VO2 (P4/ncc), O 1s core level; HSE06; binding energy from the valence band top: 527.79 eV
luzonite Ga3AlAs4 (P-43m), Ga 2p3/2 core level; HSE06; binding energy from the valence band top: 1113.64 eV
RbSmMgS3 (P2_1/m), sulfur 2p3/2 core state; HSE06; binding energy from the valence band top: 159.46 eV
Rb2Hg3Te4 (Pbcn), Te 3d5/2 core level; HSE06; binding energy from the valence band top: 568.61 eV
La2SiO5 (C2/c), silicon 2p3/2 core state; HSE06; binding energy from the valence band top: 97.97 eV
Li8TaNb7O24 (R3), lithium 1s core state, reference: lithium, in space group 229; r2SCAN; binding energy from the valence band top: 52.39 eV; binding energy shift: -2.31 eV; initial state part of the shift: -4.56 eV; screening part of the shift: 2.24 eV
BaCu2SnS4 (P3_121), sulfur 2p core state, reference: 2H-TaS2, in space group 194; r2SCAN; binding energy from the valence band top: 161.71 eV; binding energy shift: 0.90 eV; initial state part of the shift: 0.45 eV; screening part of the shift: 0.44 eV
NiWO4 (P2/c), W 4f7/2 core level; HSE06; binding energy from the valence band top: 32.53 eV
In8As7P (F-43m), arsenic 3d5/2 core state; HSE06; binding energy from the valence band top: 39.75 eV
chalcopyrite ZnSiP2, silicon 2p core state, reference: silicon, in space group 227; r2SCAN; binding energy from the valence band top: 99.84 eV; binding energy shift: 1.05 eV; initial state part of the shift: 0.86 eV; screening part of the shift: 0.19 eV
Ba3In2O6 (I4/mmm), Ba 3d core level, reference: barium, in space group 229; r2SCAN; binding energy from the valence band top: 778.26 eV; binding energy shift: -2.24 eV; initial state part of the shift: -4.01 eV; screening part of the shift: 1.78 eV
CsCrCl3 (C2/c), cesium 3d5/2 core state; HSE06; binding energy from the valence band top: 719.90 eV
ZrVF6 (Fm-3m), Zr 3d5/2 core level; HSE06; binding energy from the valence band top: 181.92 eV
InVO4 (C2/m), indium 3d5/2 core state; HSE06; binding energy from the valence band top: 439.59 eV
cubic BaZrO3 (Pm-3m), oxygen 1s core state, reference: IrO2, in space group 136; r2SCAN; binding energy from the valence band top: 527.58 eV; binding energy shift: -2.42 eV; initial state part of the shift: -3.86 eV; screening part of the shift: 1.44 eV
hexagonal SrNiO3 (P6_3/mmc), nickel 2p3/2 core state; r2SCAN+U; binding energy from the valence band top: 857.73 eV